Calculated properties

With r2SCAN+U and HSE06, we obtain for Ba2FeF6 (Cmce) a strongest infrared line of 277 cm-1, a strongest infrared line's intensity of 292 km/mol, a total infrared intensity of 2011 km/mol and a highest polar longitudinal frequency of 528 cm-1.
With r²SCAN, we obtain for lanthanum aluminum oxide (Cmcm) a strongest infrared line of 810 cm-1, a strongest infrared line's intensity of 398 km/mol, a total infrared intensity of 3670 km/mol and a highest polar longitudinal frequency of 904 cm-1.
With r²SCAN, we obtain for magnesium aluminum oxide (P3m1) a strongest infrared line of 486 cm-1, a strongest infrared line's intensity of 1125 km/mol, a total infrared intensity of 4916 km/mol and a highest polar longitudinal frequency of 859 cm-1.
With r2SCAN+rVV10 and r2SCAN, we obtain for Sr3CaSe4 (Cmmm) a strongest infrared line of 153 cm-1, a strongest infrared line's intensity of 482 km/mol, a total infrared intensity of 1768 km/mol and a highest polar longitudinal frequency of 230 cm-1.
With r²SCAN, we obtain for KBi(SO4)Cl2 (P212121) a strongest infrared line of 1042 cm-1, a strongest infrared line's intensity of 1006 km/mol, a total infrared intensity of 4618 km/mol and a highest polar longitudinal frequency of 1188 cm-1.
Calculations on Mg(NO3)2·2H2O (P21/c) with r2SCAN+rVV10 and r2SCAN yield a strongest infrared line of 1378 cm-1, a strongest infrared line's intensity of 2012 km/mol, a total infrared intensity of 8997 km/mol and a highest polar longitudinal frequency of 3693 cm-1.
Calculations on In4GeS4 (Pa-3) with r²SCAN yield a strongest infrared line of 259 cm-1, a strongest infrared line's intensity of 874 km/mol, a total infrared intensity of 3236 km/mol and a highest polar longitudinal frequency of 330 cm-1.
With r2SCAN+rVV10 and r2SCAN, we obtain for YAuTe2 (Cm) a strongest infrared line of 142 cm-1, a strongest infrared line's intensity of 144 km/mol, a total infrared intensity of 655 km/mol and a highest polar longitudinal frequency of 189 cm-1.
With r²SCAN, we obtain for BaSrAg2Te2F2 (P4mm) a strongest infrared line of 251 cm-1, a strongest infrared line's intensity of 688 km/mol, a total infrared intensity of 1872 km/mol and a highest polar longitudinal frequency of 326 cm-1.
With r²SCAN, we obtain for SnIrSe (P21/c) a strongest infrared line of 168 cm-1, a strongest infrared line's intensity of 252 km/mol, a total infrared intensity of 851 km/mol and a highest polar longitudinal frequency of 258 cm-1.
With r²SCAN, we obtain for Ba3ZnNb2O9 (P-3m1) a strongest infrared line of 133 cm-1, a strongest infrared line's intensity of 5657 km/mol, a total infrared intensity of 19267 km/mol and a highest polar longitudinal frequency of 787 cm-1.
With r2SCAN+rVV10 and r2SCAN, we obtain for Sb2TeS2 (C2/m) a strongest infrared line of 156 cm-1, a strongest infrared line's intensity of 822 km/mol, a total infrared intensity of 3181 km/mol and a highest polar longitudinal frequency of 321 cm-1.